Calculated properties

Task: estimate the HSE06 result for In3S2Se2 in #12.
Answer: cell volume V (Z = 2) 335.7 Å³

Task: estimate the PBEsol result for LuTaO4 in Cmmm.
Answer: unit cell volume (12 atoms) 153.1 Å³ and volume per atom 12.75 Å³

Task: estimate the HISS result for B2FeNi3 in #42 (remark: not the ground state).
Answer: cell volume (24 atoms) 211.4 Å³

Task: estimate the PET-OMat-S (machine-learned potential) result for GeNiPdSi in #31.
Answer: conventional cell volume (8 atoms) 115.3 Å³ and volume per atom 14.41 Å³

Task: estimate the PBE result for Zr3Al in Pm-3m.
Answer: unit cell volume (4 atoms) 84.11 Å³

Task: estimate the HSE06 result for Nb3O6Zr in #148.
Answer: unit cell volume (hexagonal axes, 60 atoms) 833.8 Å³

Q: What does PET-OMAD-S (machine-learned potential) give for hexagonal YPdAl in P-62m?
A: The volume of the conventional unit cell is 174.3 Å³, the number of atoms in the cell is 9 and the volume per atom is 19.37 Å³.

Q: What does vdW-DF2 give for FrLi3S2 in #164?
A: The unit cell volume (6 atoms) is 205.1 Å³ and the volume per atom is 34.19 Å³.

Q: What does LDA give for Al in #166?
A: The conventional cell volume (hexagonal axes, 3 atoms) is 46.88 Å³.

Task: estimate the r2SCAN result for B2Fe5Ni3Y2 in #183.
Answer: volume of the conventional unit cell 154.7 Å³ and number of formula units Z 1

Task: estimate the PBEsol result for Mg3Sb2 in P-3m1.
Answer: conventional cell volume 128.8 Å³ and number of formula units Z 1

Q: What does PET-OMat-S (machine-learned potential) give for PdPtS4 in #43?
A: The unit cell volume (Z = 8) is 865.5 Å³.

Q: What does PET-OMat-S (machine-learned potential) give for Ca2CoCuN2 in Pmmm?
A: The unit cell volume is 90.81 Å³, the number of formula units Z is 1 and the volume per atom is 15.13 Å³.

Q: What does r²SCAN+rVV10 give for Na2S·5H2O in #63?
A: The volume of the unit cell is 674.6 Å³ and the number of formula units Z is 4.

Q: What does r2SCAN give for AlTi2 in #187?
A: The volume of the unit cell is 250.1 Å³ and the number of atoms in the cell is 15.

Task: estimate the PBEsol result for CoNi5O8 in F-43m (remark: doubtful).
Answer: volume of the unit cell 519.4 Å³, number of formula units Z 4 and volume per atom 9.275 Å³

Task: estimate the r2SCAN result for Ba5In2Se6 in R-3m.
Answer: conventional cell volume (hexagonal axes) 1360 Å³ and number of formula units Z 3

Q: What does LDA give for BaAuIn in P-6m2?
A: The volume of the unit cell (Z = 1) is 86.76 Å³.

Q: What does PET-MAD-S 1.6 (machine-learned potential) give for AsNa6PS8 in #6?
A: The cell volume (16 atoms) is 421.3 Å³.

Q: What does HSE06 give for AgCaCuSi2 in #22?
A: The volume of the conventional unit cell (20 atoms) is 356.7 Å³.

Q: What does r2SCAN give for Ni2ScTb2 in #148?
A: The volume of the unit cell (hexagonal axes) is 937.8 Å³ and the number of formula units Z is 9.

Task: estimate the PBEsol result for Ag in Fm-3m.
Answer: conventional cell volume (4 atoms) 66.62 Å³ and volume per atom 16.66 Å³

Q: What does r2SCAN give for NiPd4Se8 in R-3m?
A: The unit cell volume (hexagonal axes, Z = 3) is 829.1 Å³.

Task: estimate the SevenNet-0 (machine-learned potential) result for V2Ga3Si in Fdd2.
Answer: cell volume 751.6 Å³ and number of atoms in the cell 48

Q: What does GFN1-xTB (tight binding) give for N8Si5Zr in #6?
A: The cell volume (Z = 1) is 168.2 Å³ and the volume per atom is 12.01 Å³.

Q: What does r2SCAN give for double perovskite Ca2NiO6W?
A: The unit cell volume is 228.2 Å³ and the number of atoms in the cell is 20.

Task: estimate the r2SCAN result for TiO2-II in Pbcn.
Answer: cell volume 122.6 Å³, number of atoms in the cell 12 and volume per atom 10.22 Å³

Task: estimate the r²SCAN+rVV10 result for Bi2O5Sn2 in #4.
Answer: unit cell volume (72 atoms) 1196 Å³ and volume per atom 16.61 Å³

Task: estimate the r²SCAN+rVV10 result for ClLi in #220.
Answer: unit cell volume (Z = 12) 471.1 Å³

Q: What does r2SCAN give for MgBeP4O12 in C2221?
A: The unit cell volume (Z = 4) is 925.2 Å³ and the volume per atom is 12.85 Å³.

Task: estimate the rev-vdW-DF2 result for MgH2F4 in P21/c.
Answer: unit cell volume (14 atoms) 136.5 Å³

Task: estimate the PBEsol result for O3ZnZr in #161.
Answer: unit-cell volume (hexagonal axes) 347.3 Å³, number of atoms in the cell 30 and volume per atom 11.58 Å³